Simulation summary

| formula | symmetry | method | result |
|---|---|---|---|
| H₁₄Mg₃Yb₄ | P-62m | DFT-r2SCAN | nearest neighbours (Mg–H) 1.81 Å; nearest neighbours (Yb–H) 2.25 Å |
| AuPd₅Se₈ | F-43m | DFT-r2SCAN | nearest neighbours (Pd–Se) 2.49 Å; nearest neighbours (Au–Se) 2.54 Å |
| Mo₂Ti₃V₄ | C2/m | DFT-r2SCAN | nearest neighbours (V–Mo) 2.57 Å; nearest neighbours (Ti–Mo) 2.68 Å |
| As₃Sb | Pmmn | DFT-r2SCAN | nearest neighbours (As–As) 2.48 Å; nearest neighbours (Sb–As) 2.67 Å |
| Ru₂Si | Cm | DFT-r2SCAN | nearest neighbours (Ru–Si) 2.40 Å |
| BGeRh₃ | P4/mbm | DFT-r2SCAN | nearest neighbours (Rh–B) 2.07 Å; nearest neighbours (Rh–Ge) 2.49 Å |
| Li₂Mg₂O₁₂S₃ | Pbcn | DFT-r2SCAN | nearest neighbours (S–O) 1.46 Å; nearest neighbours (Li–O) 1.92 Å; nearest neighbours (Mg–O) 2.00 Å |
| Pm₃S₆Tm | R-3 | r2SCAN+rVV10 | nearest neighbours (Tm–S) 2.64 Å; nearest neighbours (Pm–S) 2.77 Å |
| P₂PdSn₄ | P2/m | r2SCAN+rVV10 | nearest neighbours (Sn–P) 2.57 Å; nearest neighbours (Pd–Sn) 2.63 Å |
| Cl₂F₅Fr₃Hg₂ | I4/mmm | r2SCAN+rVV10 | nearest neighbours (Hg–F) 2.22 Å; nearest neighbours (Hg–Cl) 2.51 Å; nearest neighbours (Fr–F) 3.13 Å |
| C₁₆H₁₂N₂S₃ | P-1 | r2SCAN+rVV10 | nearest neighbours (C–H) 1.08 Å; nearest neighbours (C–N) 1.29 Å; nearest neighbours (C–C) 1.39 Å; nearest neighbours (C–S) 1.73 Å |
| Al₂CuY₃ | P4/mmm | DFT-r2SCAN | nearest neighbours (Y–Cu) 3.00 Å; nearest neighbours (Y–Al) 3.13 Å |